rhombohedral LiAg2BiCl6 (space group R3, #146), neutral Ag vacancy (site 2 of 2), 30 atoms/cell
functional: r2SCAN
mean outward shift of the defect site's first shell of neighbours: 0.017 Å
largest shift of a host atom: 0.312 Å

tetragonal TaPt12Al3 (space group P4/mmm, #123), neutral Al vacancy (site 2 of 2), 32 atoms/cell
functional: r2SCAN
mean outward shift of the defect site's first shell of neighbours: -0.023 Å
largest shift of a host atom: 0.135 Å

Hf3TiS2Se6 (space group P3m1), neutral Hf vacancy (site 1 of 3), 48-atom cell
functional: r2SCAN+D3(BJ)
mean outward shift of the defect site's first shell of neighbours: -0.047 Å
largest shift of a host atom: 0.111 Å

Ca4GaSb (space group P4/mmm), neutral Sb vacancy, 24-atom cell
functional: r2SCAN
mean outward shift of the defect site's first shell of neighbours: 0.035 Å
largest shift of a host atom: 0.035 Å

orthorhombic Ru5Pt3 (space group Cmm2, #35), neutral Pt vacancy (site 2 of 2), 32 atoms/cell
functional: r2SCAN
mean outward shift of the defect site's first shell of neighbours: -0.058 Å
largest shift of a host atom: 0.106 Å

monoclinic SnGeSi2O8 (space group P2, #3), neutral Si vacancy (site 1 of 2), 24 atoms/cell
functional: HSE06
mean outward shift of the defect site's first shell of neighbours: 0.177 Å
largest shift of a host atom: 0.367 Å

monoclinic ordered SnSe0.25Te0.75 (space group P2/c, #13), neutral Te vacancy (site 3 of 3), 32 atoms/cell
functional: r2SCAN
mean outward shift of the defect site's first shell of neighbours: -0.604 Å
largest shift of a host atom: 3.113 Å

tetragonal Ca2Ru3CoGe4 (space group P-4m2, #115), neutral Ge vacancy (next to 1 Ge and 4 Ru), 30 atoms/cell
functional: r2SCAN
mean outward shift of the defect site's first shell of neighbours: -0.239 Å
largest shift of a host atom: 0.313 Å

trigonal ScIn4GaN6 (space group P3, #143), neutral Ga-on-In antisite (site 1 of 2), 36 atoms/cell
functional: HSE06
mean outward shift of the defect site's first shell of neighbours: -0.155 Å
largest shift of a host atom: 0.167 Å

tetragonal AgFeI4 (space group I-4, #82), neutral Fe vacancy, 30 atoms/cell
functional: PBEsol
remark: not the ground state
mean outward shift of the defect site's first shell of neighbours: -0.283 Å
largest shift of a host atom: 1.432 Å